Simulation summary

At the r2SCAN+rVV10 level, Ca₃LaSe₄ (Cmmm, No. 65) shows a distance to the convex hull of 43 meV per atom, an E_coh of 4.99 eV per atom, a density of states at the Fermi level of 0.26 per eV per atom, a γ_band of 4.88 mJ/(mol K²) and a density of 4.53 g/cm³.

At the r2SCAN+U level, TlMnF₃ (Pm-3m, No. 221) shows a constant-volume heat capacity at 50 K of 45.0 J/(mol K), a constant-volume heat capacity at 100 K of 78.0 J/(mol K), a constant-volume heat capacity at 200 K of 105.5 J/(mol K), a constant-volume heat capacity at 298 K of 115.0 J/(mol K), a constant-volume heat capacity at 600 K of 122.0 J/(mol K) and a constant-volume heat capacity at 1000 K of 123.5 J/(mol K).

According to r2SCAN, BaRhZn₄ (Pmma, No. 51) has a distance to the convex hull of 66 meV per atom, an E_coh of 2.53 eV per atom, a density of states at the Fermi level of 0.50 per eV per atom, a γ_band of 7.14 mJ/(mol K²) and a density of 6.76 g/cm³.

At the r2SCAN+rVV10 level, BiSbTe₂ (P3m1, No. 156) shows a distance to the convex hull of 51 meV per atom, an E_coh of 2.73 eV per atom, a density of states at the Fermi level of 0.006 per eV per atom, a γ_band of 0.060 mJ/(mol K²), a density of 7.08 g/cm³ and a spin-orbit-corrected formation energy per atom of -0.106 eV per atom.

At the r2SCAN level, SrIr3Al2 (P6/mmm) shows a distance to the convex hull of 106 meV per atom, an E_coh of 5.76 eV per atom, a density of states at the Fermi level of 0.54 per eV per atom, a γ_band of 7.68 mJ/(mol K²), a density of 11.28 g/cm³ and a spin-orbit-corrected formation energy per atom of -0.691 eV per atom.

According to PBEsol, harmonic, HfNiSi (Pnma, No. 62) has a top-to-bottom frequency ratio of the lowest-lying gap in the PBEsol phonon spectrum (1 when there is no gap) of 1.48, a PBEsol zero-point energy of 42.0 meV per atom and a phonon entropy at 298 K calculated with the PBEsol functional of 82.2 J/(mol K).

According to r2SCAN, AuCoO₂ (R-3m, No. 166) has a softest optical mode frequency at q = 0 (negative if unstable) of 113.6 cm⁻¹, an average linear thermal expansion coefficient at room temperature of 6.035 10⁻⁶/K, an in-plane (⊥ c) coefficient of linear thermal expansion at room temperature of 6.089 10⁻⁶/K, a linear thermal expansion coefficient parallel to the c axis at room temperature of 5.926 10⁻⁶/K, a Gruneisen gamma at room temperature of 1.376 and a constant-pressure heat capacity at room temperature of 74.28 J/(mol K).

According to r2SCAN, CaPt₃Ge (P4mm, No. 99) has a distance to the convex hull of 0.0 meV per atom, an E_coh of 5.44 eV per atom, a density of states at the Fermi level of 0.23 per eV per atom, a γ_band of 2.75 mJ/(mol K²), a density of 12.53 g/cm³ and a spin-orbit-corrected formation energy per atom of -0.801 eV per atom.

According to PBEsol+DMFT, PdNi₂AuIn₆ (Pm, No. 6) has a γ of 6.69 mJ/(mol K²).

At the r2SCAN+U level, ilmenite-type ZnMnO₃ shows a S_vib(50 K) of 3.5 J/(mol K), a S_vib(100 K) of 17.0 J/(mol K), a S_vib(200 K) of 51.5 J/(mol K), a S_vib(298 K) of 84.0 J/(mol K), a S_vib(600 K) of 157.5 J/(mol K) and a S_vib(1000 K) of 218.0 J/(mol K).

According to r2SCAN, ZnCrN₂ (Pna2₁, No. 33) has a S_vib(50 K) of 4.0 J/(mol K), a S_vib(100 K) of 17.6 J/(mol K), a S_vib(200 K) of 47.2 J/(mol K), a S_vib(298 K) of 74.0 J/(mol K), a S_vib(600 K) of 133.2 J/(mol K) and a S_vib(1000 K) of 181.6 J/(mol K).

According to PBEsol+DMFT, ZrTiNi2Ge4 (P4mm) has a γ of 13.312 mJ/(mol K²).

According to PBEsol+DMFT, the (110) surface plane of LiLuNiGe (F-43m, No. 216) (4.3 Å film) has a γ of 2.248 mJ/(mol K²).

According to r2SCAN, Pd3Bi (I4/mmm) has a distance to the convex hull of 10 meV per atom, an E_coh of 3.88 eV per atom, a density of states at the Fermi level of 0.36 per eV per atom, a γ_band of 3.36 mJ/(mol K²), a density of 12.68 g/cm³ and a spin-orbit-corrected formation energy per atom of -0.172 eV per atom.

In the lab, LiGe (I41/a) shows a density of 3.75 g/cm³. According to r2SCAN, LiGe (I41/amd) has a distance to the convex hull of 34 meV per atom, an E_coh of 3.00 eV per atom, a density of states at the Fermi level of 0.20 per eV per atom, a γ_band of 0.96 mJ/(mol K²) and a density of 4.21 g/cm³.

At the r2SCAN+U level, CuCrTeO₆ (P4₂nm, No. 102) shows a distance to the convex hull of 48 meV per atom, a density of states at the Fermi level of 0.22 per eV per atom, a γ_band of 4.59 mJ/(mol K²), a density of 6.07 g/cm³ and a spin-orbit-corrected formation energy per atom of -1.339 eV per atom.